We ran DFT (LDA) on CaCdO2 (Pnma) and found that its hole eff. mass (directional harmonic avg.) is 1.384 m0. We ran HSE06 with spin–orbit coupling on holes in BiInS2 (R-3m) and found that its absolute Seebeck coefficient S(T = 300 K) at doping level N = 1e+18 cm⁻³ is -1 μV K⁻¹, its absolute Seebeck coefficient S(T = 300 K) at doping level N = 1e+20 cm⁻³ is -2 μV K⁻¹ and its absolute Seebeck coefficient S(T = 300 K) at doping level N = 1e+21 cm⁻³ is -2 μV K⁻¹. When monoclinic BaO12Si4V2 (C2/m, monoclinic) is calculated with r2SCAN+U, the bulk elastic modulus is 103 GPa. When stibioclaudetite (AsO3Sb) is calculated with r2SCAN+rVV10 and r2SCAN, the average ħω_LO is 54 meV. When InGaTe3 (Cc) is calculated with r2SCAN+rVV10, the E_above_hull is 3 meV per atom, the atomization energy per atom is 3.04 eV atom⁻¹, the volumetric mass density is 5.62 g/cm^3 and the formation energy with SOC is -0.392 eV atom⁻¹. We ran DFT-r2SCAN on cubic CRu3Zr (Pm-3m, cubic) and found that its 1D u_rms(Zr) at 0 K is 0.034 Å, its 1D u_rms(Ru) at 0 K is 0.032 Å and its 1D u_rms(C) at 0 K is 0.051 Å. We ran DFT-r2SCAN on Cs3NdMo3O12 (Pnma) and found that its number of electrons in occupied 2p states per O atom is 4.8 and its O 2p-band center vs. VBM (occupied states) is -1.70 eV. As measured, As2Se3 (amorphous) has a density of 4.63 g/cm³. As measured, As2Se3 (phase not stated) has a cohesive energy of 2.93 eV per atom (heats of formation). We ran r2SCAN+rVV10 on monoclinic As2Se3 (C2/m, monoclinic) and found that its volumetric mass density is 5.31 g/cm^3 and its atomization energy per atom is 2.96 eV atom⁻¹. When 1T-ZrTe2 (P-3m1) is calculated with HSE06 with spin–orbit coupling, the undoped electrical conductivity over relaxation time along the a axis at 300 K is 81 ×10¹⁸ per Ω m s, the undoped electrical conductivity over relaxation time along the a axis at 600 K is 85 ×10¹⁸ per Ω m s, the undoped electrical conductivity over relaxation time along the a axis at 900 K is 90 ×10¹⁸ per Ω m s, the undoped conductivity σ along lattice vector c divided by scattering time τ at 300 K is 23 ×10¹⁸ per Ω m s, the undoped conductivity σ along lattice vector c divided by scattering time τ at 600 K is 24 ×10¹⁸ per Ω m s and the undoped conductivity σ along lattice vector c divided by scattering time τ at 900 K is 25 ×10¹⁸ per Ω m s. When a vacancy of La next to a vacancy of O in hexagonal La2O3 (P-3m1) is calculated with DFT-HSE06, the binding energy Eb ((v_La–v_O)′ formed from v_La′′′ + v_O^{••}, positive if bound) is 1.38 eV, the binding energy Eb ((v_La–v_O)′′ formed from v_La′′′ + v_O^{•}, positive if bound) is 0.64 eV and the binding energy Eb ((v_La–v_O)′′′ formed from v_La′′′ + v_O^{×}, positive if bound) is -0.16 eV. When Ca2Ag2Ga3 (C2/m) is calculated with DFT-r2SCAN, the Bader volume averaged over Ca sites is 14.7 Å^3, the Bader volume averaged over Ag sites is 25.1 Å^3 and the Bader volume averaged over Ga sites is 22.4 Å^3. We ran DFT (LDA) on orthorhombic HfNiSi3 (Cmmm, orthorhombic) and found that its formation energy per atom is -0.63 eV atom⁻¹.